TPSS run on wurtzite InP (P63mc) finished: energy relative to zinc blende = 3.39 meV/atom